* Tl2B4O7 (P-1, triclinic): r²SCAN volume of the conventional unit cell 1048 Å³, number of atoms in the cell 78
* ZnHg6Te7 (R3m, rhombohedral): AM05 volume of the conventional unit cell (hexagonal axes, 42 atoms) 1443 Å³
* KNCO (R3m, rhombohedral): HSE volume of the conventional unit cell (hexagonal axes, Z = 3) 244.8 Å³
* LaPd2CuGa2 (Cmmm, orthorhombic): r²SCAN volume of the conventional unit cell 213.2 Å³, number of formula units Z 2, volume per atom 17.77 Å³
* Mg11V6O26 (P-1, triclinic): r2SCAN+U volume of the conventional unit cell (43 atoms) 504.0 Å³
* Ge3Si3C4 (Imm2, orthorhombic): GGA-PBEsol volume of the conventional unit cell 255.1 Å³, number of formula units Z 2
* Zr2N (I41/amd): GGA-PBEsol volume of the conventional unit cell 192.1 Å³, number of formula units Z 4
* InGaP2 (P3m1, trigonal): GGA-PBE volume of the conventional unit cell 94.46 Å³, number of formula units Z 1
* Na2CdPbO4 (I-42m, tetragonal): MACE-MPA-0 (machine-learned potential) volume of the conventional unit cell (Z = 2) 279.7 Å³
* Er2MgCo2 (Cmmm, orthorhombic): r²SCAN volume of the conventional unit cell 208.8 Å³, number of formula units Z 2, volume per atom 20.88 Å³
* fcc Ir: MEAM (force field) volume of the conventional unit cell 56.62 Å³, number of atoms in the cell 4
* Nb2SnC MAX phase: OFR2 volume of the conventional unit cell (Z = 2) 126.1 Å³